First-principles data

* tetragonal AsOYZn (P4/nmm, tetragonal), zirconium on the yttrium site: DD-RSH-CAM (remark: further charges may be stable) (+/0) level relative to the valence band maximum 1.42 eV, (+/0) level's depth below the conduction band minimum 0.44 eV
* antiferrodistortive O3SrTi, oxygen vacancy, Wyckoff site 4a, x = 0, y = 0, z = 0.25: r2SCAN with HSE06 band edges (remark: further charges may be stable; By its imaginary polar vibration the perfect crystal would distort at 0 K, and these numbers are for the undistorted form) (2+/+) level relative to the valence band maximum 3.38 eV, (2+/+) level's depth below the conduction band minimum 0.00 eV, (+/0) level relative to the valence band maximum 3.38 eV, (+/0) level's depth below the conduction band minimum 0.00 eV
* Ag2Ga2Te3Se (C2), Ga on Ag's site: HSE06 hybrid DFT (remark: further charges may be stable) (2+/0) level relative to the valence band maximum 0.77 eV, (2+/0) level's depth below the conduction band minimum 0.49 eV
* monoclinic HfO2, defect pair of tin on the hafnium site and a copper interstitial: PBE0 (remark: some electrons of Sn_Hf–Cu_i(-3) may be the host's own; the host may rearrange around Sn_Hf–Cu_i(-3)) (-/3-) level relative to the valence band maximum 5.61 eV
* orthorhombic Cs4H10Mg3 (Cmce, orthorhombic), potassium on the cesium site, 8f site at (0, 0.05, 0.36): r2SCAN with HSE06 band edges (2+/0) level relative to the valence band maximum 1.25 eV, (2+/0) level's depth below the conduction band minimum 3.02 eV
* rutile GeO2 (P42/mnm), F on O's site next to a vacancy of Ge: HSE06 hybrid DFT (remark: F_O–v_Ge can rearrange into a lower defect) (2-/3-) level relative to the valence band maximum 1.78 eV, (2-/3-) level's depth below the conduction band minimum 1.95 eV
* orthorhombic F6SrZr (Cmme, orthorhombic), thulium on the strontium site: r2SCAN with HSE06 band edges (remark: further charges may be stable; 4f levels left out) (+/0) level relative to the valence band maximum 6.62 eV, (+/0) level's depth below the conduction band minimum 2.10 eV
* CdTe, defect pair of sodium on the cadmium site and sodium on the cadmium site: r2SCAN meta-GGA (remark: a lower state of Na_Cd–Na_Cd(0) may be missing) (0/2-) level relative to the valence band maximum 0.36 eV
* monoclinic Hg2Te3Zn (Cc, monoclinic), tellurium vacancy, Wyckoff site 4a, x = 0.14, y = 0.08, z = 0.38: r2SCAN+rVV10 with HSE06 band edges (2+/0) level relative to the valence band maximum 0.29 eV, (2+/0) level's depth below the conduction band minimum 0.37 eV, (0/2-) level relative to the valence band maximum 0.63 eV, (0/2-) level's depth below the conduction band minimum 0.03 eV
* ullmannite-type IrSbSe (P213), I on Se's site: r2SCAN with HSE06 band edges (remark: further charges may be stable) (+/0) level relative to the valence band maximum 1.87 eV, (+/0) level's depth below the conduction band minimum 0.04 eV
* α-Al2O3 (R-3c, rhombohedral), defect pair of chlorine on the oxygen site and zinc on the aluminum site: r2SCAN meta-GGA (2+/+) level relative to the valence band maximum -0.21 eV, (+/0) level relative to the valence band maximum 0.22 eV
* AlN, hafnium on the aluminum site: HSE06 hybrid DFT (remark: further charges may be stable) (+/0) level relative to the valence band maximum 4.96 eV, (+/0) level's depth below the conduction band minimum 0.64 eV
* triclinic C16H16O5S (P-1, triclinic), hydrogen vacancy, 2i position, fractional coordinates 0.14, 0.72, 0.47: r2SCAN+rVV10 with HSE06 band edges (remark: From another starting structure this defect rearranged the whole cell, so a lower form exists, its energies are upper limits, and its levels may be wrong) (+/0) level relative to the valence band maximum 1.59 eV, (+/0) level's depth below the conduction band minimum 2.21 eV, (0/-) level relative to the valence band maximum 2.70 eV, (0/-) level's depth below the conduction band minimum 1.11 eV
* CaGa2P2 (P63/mmc), O on P's site: r2SCAN with HSE06 band edges (remark: further charges may be stable) (0/-) level relative to the valence band maximum 0.01 eV, (0/-) level's depth below the conduction band minimum 0.75 eV, (-/3-) level relative to the valence band maximum 0.33 eV, (-/3-) level's depth below the conduction band minimum 0.43 eV
* orthorhombic Al5As3S3 (Pmm2, orthorhombic), arsenic vacancy, Wyckoff position 1c at (0.5, 0, 0.26): DD-RSH-CAM (remark: further charges may be stable) (3+/+) level relative to the valence band maximum 0.38 eV, (3+/+) level's depth below the conduction band minimum 2.29 eV, (+/-) level relative to the valence band maximum 1.37 eV, (+/-) level's depth below the conduction band minimum 1.30 eV
* Ba2LaTaO6 (C2/m), interstitial H: HSE06 hybrid DFT (+/-) level relative to the valence band maximum 3.87 eV, (+/-) level's depth below the conduction band minimum 1.22 eV